Calculated properties

r²SCAN+U predicts that PuH₂CP₂O₆ in C2/m, no. 12 has a depth of the other spin channel's band edge below the valence band maximum of 0.20 eV and an energy separation between the spin-up and spin-down conduction band minima of 1.07 eV. DFT (r2SCAN) predicts that SrNiIO6 in C2 has a depth of the other spin channel's band edge below the valence band maximum of 0.64 eV and an energy separation between the spin-up and spin-down conduction band minima of 1.02 eV. r²SCAN+U gives MnCr3O8 in Cmc21 a depth of the other spin channel's band edge below the valence band maximum of 1.17 eV and an energy separation between the spin-up and spin-down conduction band minima of 1.70 eV. r²SCAN+U predicts that sarcopside Fe3(PO4)2 in P21/c has a depth of the other spin channel's band edge below the valence band maximum of 0.03 eV and an energy separation between the spin-up and spin-down conduction band minima of 0.03 eV. r²SCAN+U predicts that CsK₂CeF₆ in R3, no. 146 has a depth of the other spin channel's band edge below the valence band maximum of 4.58 eV and an energy separation between the spin-up and spin-down conduction band minima of 0.11 eV. r²SCAN+U predicts that potassium hexafluoromolybdate(III) (K₃MoF₆) in Fm3̄m, no. 225 has a depth of the other spin channel's band edge below the valence band maximum of 3.35 eV and an energy separation between the spin-up and spin-down conduction band minima of 0.16 eV. DFT (r2SCAN) gives monoclinic europia a depth of the other spin channel's band edge below the valence band maximum of 1.06 eV and an energy separation between the spin-up and spin-down conduction band minima of 3.57 eV. r²SCAN+U predicts that Mg₃Ni₅O₈ in R3̄m, no. 166 has a depth of the other spin channel's band edge below the valence band maximum of 0.30 eV and an energy separation between the spin-up and spin-down conduction band minima of 0.02 eV. r²SCAN+U gives Ti5O8 in P1 a depth of the other spin channel's band edge below the valence band maximum of 0.22 eV and an energy separation between the spin-up and spin-down conduction band minima of 0.12 eV.